Calculated properties

r²SCAN+rVV10 with HSE06 band edges gives the tellurium vacancy in Rb<sub>2</sub>Hg<sub>2</sub>SnTe<sub>4</sub> [C2/m, monoclinic] (4i site at (0.49, 0, 0.25), under the growth conditions most favorable for the defect) (remark: further charges may be stable) a ΔE<sub>f</sub>(q = +2) with the Fermi energy at the VBM of 0.21 eV and a ΔE<sub>f</sub>(q = 0) with the Fermi energy at the VBM of 0.07 eV.

r²SCAN+U predicts that CaMnO2 [Pmmn] has a number of electrons in occupied 3d states per Mn atom of 5.2, a centroid of the occupied Mn 3d PDOS (E<sub>VBM</sub> = 0) of -2.69 eV, a number of electrons in occupied 2p states per O atom of 5.3 and a centroid of the occupied O 2p PDOS (E<sub>VBM</sub> = 0) of -3.03 eV.

AM05 gives PtTe3 [P4/mmm] a density of electronic states g(E) within roughly 0.2 eV on either side of the Fermi level of 0.490 states/eV per atom.

r2SCAN meta-GGA predicts that CaAg [Pnma, orthorhombic] has a shear modulus of elasticity of 16.4 GPa, a tensile modulus of 43.1 GPa, a Poisson's coefficient ν of 0.32, a theoretical density of 4.59 g/cm³, a bulk modulus (K) of 38.3 GPa and an A<sub>U</sub> of 0.53.

HSE06 hybrid DFT predicts that HfPtSb [Pnma, orthorhombic] has a calculated E<sub>g</sub> of 0.00 eV.

r²SCAN+rVV10 gives P42/mnm CoF2(101) on P63/mmc WS2(0001) a work of separation (WoS) of 0.361 J/m^2, a shortest nearest-neighbour distance across the interface of 2.86 Å and an interface dipole barrier of 0.368 eV.

r2SCAN meta-GGA predicts that Zn<sub>2</sub>Ga<sub>2</sub>O<sub>5</sub> [R3m, rhombohedral] (600 K) has a phonon frequency at which cumulative κ<sub>lat</sub> reaches 50% of the total of 84 cm-1 and a phonon frequency at which cumulative κ<sub>lat</sub> reaches 90% of the total of 265 cm-1.

r2SCAN meta-GGA predicts that BeO [P6<sub>3</sub>/m, hexagonal] (600 K) has a median group velocity of heat-carrying phonons along the direction of highest thermal conductivity of 4.8 km s⁻¹ and a median relaxation time of heat-carrying phonons along the highest-κ direction of 4.1 ps.

r2SCAN meta-GGA predicts that Sc<sub>5</sub>P<sub>4</sub>O [I4, tetragonal] has a shear modulus of elasticity of 64.3 GPa, a tensile modulus of 157 GPa, a Poisson's coefficient ν of 0.22, a theoretical density of 3.46 g/cm³, a bulk modulus (K) of 94.6 GPa and an A<sub>U</sub> of 0.21.

r2SCAN meta-GGA predicts that AlTaO<sub>4</sub> [I4<sub>1</sub>/a, tetragonal] has a bulk/shear modulus ratio of 3.06, a longitudinal acoustic velocity of 6.86 km s⁻¹, a transverse speed of sound of 3.27 km s⁻¹, an average elastic wave velocity v<sub>m</sub> of 3.68 km s⁻¹, a Debye temp. of 516 K and a glass limit of κ<sub>lat</sub> of 1.7 W m-1 K-1.

HSE06 hybrid DFT gives ordered Cd<sub>0.75</sub>Hg<sub>0.25</sub>S<sub>0.5</sub>Se<sub>0.5</sub> [R3m, rhombohedral] (under biaxial strain of -0.8% in the (11-20) plane) a perpendicular strain ε<sub>⊥</sub> along the (11-20) normal of 0.780 %.

r2SCAN meta-GGA predicts that SrPtCu<sub>2</sub> [R3m, rhombohedral] has a worst-axis ρ<sub>0λ</sub> of 28.8 ×10⁻¹⁶ Ω m².

r2SCAN meta-GGA gives the (041) surface of Tb2RuB6 [Pbam] (ending in B over 2 B) a shift of the outer B atoms toward the vacuum, relative to the slab midplane of -0.24 Å.

HSE06 hybrid DFT gives ZrSi<sub>2</sub>O<sub>6</sub> [C2/c, monoclinic] a calculated E<sub>g</sub> (direct) of 6.88 eV and a calculated E<sub>g</sub>^SOC of 6.79 eV.

r²SCAN with spin–orbit coupling gives Na<sub>2</sub>NbF<sub>7</sub> [C2/c, monoclinic] a spin splitting of the valence band of 0.00 meV, a linear-in-k valence-band spin-splitting parameter of 0.00 eV Å, a spin splitting of the conduction band of 0.00 meV and a CB spin-splitting coefficient α of 0.00 eV Å.

r²SCAN+rVV10 with HSE06 band edges gives a chlorine substitutional on sulfur in ordered SrSe<sub>0.2</sub>S<sub>0.8</sub> [C2/m, monoclinic] (4i site at (0.4, 0, 0.1), under the growth conditions most favorable for the defect) (remark: further charges may be stable) a ΔE<sub>f</sub>(q = +1) with the Fermi energy at the VBM of -3.04 eV and a ΔE<sub>f</sub>(q = 0) with the Fermi energy at the VBM of 0.19 eV.

r2SCAN meta-GGA gives CaIn2GaSn [Cmcm] an interband ε<sub>2</sub> at 3 eV of 8.2 and an interband ε<sub>2</sub> at 5 eV of 3.6.

r²SCAN+rVV10 gives Y<sub>8</sub>Au<sub>3</sub>Te<sub>4</sub>Se [R-3m, rhombohedral] a L* of 60, an a* of -5, a CIE b* of 0.00 and a metric chroma C*<sub>ab</sub> of 5.

r2SCAN meta-GGA gives Nb3Ni2Si [Fd-3m] an ω<sub>p</sub> of 1.6 eV, a root-mean-square Fermi velocity of 0.14 ×10⁶ m/s, an Allen–Dynes logarithmically averaged phonon energy of 14 meV, an α²F(ω)/ω-weighted RMS phonon energy of 18 meV, an Eliashberg function moment 2∫ω α²F(ω) dω of 220 meV² and an energy below which phonons contribute 50% of the EPC constant λ of 16 meV.

WC predicts that RbCrVCl<sub>6</sub> [P-31c, trigonal] (under biaxial strain of +1% in the (0001) plane) has a magnetic moment of 0.67 μ_B/atom.

r²SCAN+rVV10 with HSE06 band edges predicts that a K(110)/AlSb(110) stack (remark: this method failed a lab check: a barrier's change between two metals on one substrate) has a barrier height Φ<sub>Bn</sub> of 1.05 eV and a barrier height Φ<sub>Bp</sub> of 0.50 eV.

r2SCAN meta-GGA predicts that Ni7In3 [C2/m] has a shortest Ni–In bond length of 2.53 Å and a shortest Ni–Ni bond length of 2.56 Å.

HSE06 with spin–orbit coupling predicts that Sc2Rh5GeB2 [P4/mbm] has an undoped a-axis Seebeck coefficient at 300 K of -5 μV K⁻¹, an undoped a-axis Seebeck coefficient at 600 K of -9 μV K⁻¹, an undoped a-axis Seebeck coefficient at 900 K of -13 μV K⁻¹, an undoped c-axis Seebeck coefficient at 300 K of -13 μV K⁻¹, an undoped c-axis Seebeck coefficient at 600 K of -24 μV K⁻¹ and an undoped c-axis Seebeck coefficient at 900 K of -32 μV K⁻¹.

HSE06 hybrid DFT predicts that CuHg<sub>2</sub>AlSe<sub>2</sub>S<sub>2</sub> [Fmm2, orthorhombic] has an average volume per atom of 23.7 Å³ per atom.

r2SCAN meta-GGA gives NaAuAl<sub>2</sub>Se<sub>4</sub> [I-4, tetragonal] an average volume per atom of 25.2 Å³ per atom.

r²SCAN+rVV10 gives C<sub>18</sub>H<sub>12</sub>CoN<sub>2</sub>S<sub>2</sub> [P2<sub>1</sub>/c, monoclinic] an energy above the hull (EAH) of 190 meV per atom, an atomization energy per atom of 5.35 eV atom⁻¹ and a theoretical density of 1.85 g/cm³.

r²SCAN+U predicts that monoclinic FeNbO4 [P2/c] (at 300 K) has a κ<sub>ph</sub> of 8.0 W m-1 K-1, an isotope-pure lattice thermal conductivity (LTC) of 8.0 W m-1 K-1, a lattice thermal conductivity κ<sub>L</sub> for 100 nm grains of 5.6 W m-1 K-1, a phonon thermal diffusivity D<sub>ph</sub> of 2.8 mm²/s, a C<sub>V</sub>/V of 2.86 MJ/(m³ K) and a heat-capacity-weighted phonon–phonon linewidth in per cent of frequency of 2.1.

r2SCAN meta-GGA gives Zr<sub>9</sub>Nb<sub>4</sub>O<sub>3</sub> [P6<sub>3</sub>/mmc, hexagonal] a worst-axis ρ<sub>0λ</sub> of 33.1 ×10⁻¹⁶ Ω m².

r²SCAN with spin–orbit coupling gives Sr<sub>2</sub>SnTe<sub>2</sub>S<sub>2</sub> [P2<sub>1</sub>/m, monoclinic] (remark: The undoped crystal's own electrons and holes change the coefficient by 10 μV/K or more up to 10¹⁸ per cm³ at 600 K and up to 10¹⁹ at 900 K, and the second set's often at heavier doping and lower temperature too. Those values, of which some even have their sign reversed, hang on the gap, and on giving electrons and holes the same relaxation time. r2SCAN usually makes a gap too narrow. HSE06 gives these bands a gap of 0.87 eV) an intrinsic electrical conductivity in the most conductive direction divided by the relaxation time at 300 K of 0.00012 ×10¹⁸ per Ω m s, an intrinsic electrical conductivity in the most conductive direction divided by the relaxation time at 600 K of 0.055 ×10¹⁸ per Ω m s, an intrinsic electrical conductivity in the most conductive direction divided by the relaxation time at 900 K of 0.57 ×10¹⁸ per Ω m s, an undoped conductivity-to-relaxation-time ratio in the second most conductive principal direction at 300 K of 5.4e-05 ×10¹⁸ per Ω m s, an undoped conductivity-to-relaxation-time ratio in the second most conductive principal direction at 600 K of 0.023 ×10¹⁸ per Ω m s and an undoped conductivity-to-relaxation-time ratio in the second most conductive principal direction at 900 K of 0.22 ×10¹⁸ per Ω m s.

r2SCAN meta-GGA gives a (0001)-oriented PuRu<sub>3</sub>B<sub>2</sub> surface [P6/mmm, hexagonal] (PuB<sub>2</sub>-terminated, with 3 Ru beneath) a WF of 2.65 eV.

r²SCAN+rVV10 gives a film of Ti<sub>3</sub>AlN(100) on Cu<sub>2</sub>ZnSiTe<sub>4</sub>(001) a shortest nearest-neighbour distance across the interface of 2.53 Å and an interface dipole barrier of -0.64 eV.

r2SCAN meta-GGA gives Ni<sub>2</sub>Ir [I4/mmm, tetragonal] an average Bader volume per Ni atom of 10.4 Å3 and an average Bader volume per Ir atom of 15.2 Å3.